{"formula": "cubic Rb2O(100)/monoclinic ScTaO4(11-1) stack", "xc": "r2SCAN+rVV10", "work of separation per unit area [J/m²]": 0.34, "closest atomic contact across the interface [Å]": 2.96, "interface dipole potential step ΔV [eV]": -1.56}
{"formula": "trigonal Li2CeN2(0001)/rhombohedral InSe(0001) stack", "xc": "r2SCAN+rVV10", "work of separation per unit area [J/m²]": 0.403, "closest atomic contact across the interface [Å]": 2.62, "interface dipole potential step ΔV [eV]": -1.66}
{"formula": "Cmcm CaAg(001) on Cmcm YGe3(021)", "xc": "r2SCAN+rVV10", "work of separation per unit area [J/m²]": 1.83, "closest atomic contact across the interface [Å]": 2.68, "work function of CaAg minus that of YGe3 [eV]": -1.31}
{"formula": "cubic CaS(100)/cubic PtP2(100) stack", "xc": "r2SCAN+rVV10", "work of separation per unit area [J/m²]": 0.800, "closest atomic contact across the interface [Å]": 2.83, "interface dipole potential step ΔV [eV]": -1.16}